Q: What does r2SCAN give for Sc<sub>3</sub>Mg<sub>3</sub>Zn<sub>2</sub> (space group R3m)?
A: The electronic density of states at the Fermi level N(E<sub>F</sub>) is 0.65 per eV per atom.

Q: What does r2SCAN give for EuRh3Ge7 (space group R-3c)?
A: The electronic density of states at the Fermi level N(E<sub>F</sub>) is 0.41 per eV per atom.